First-principles data

| crystal | symmetry | functional | best power factor with holes, as a mean over directions, by a model fitted to full matrix elements [μW/(cm K²)] |
|---|---|---|---|
| CdBeS2 | Pna21 | a model fitted to full electron-phonon transport (PBEsol, on bands fitted to HSE06's, with spin-orbit coupling) | 6.4 |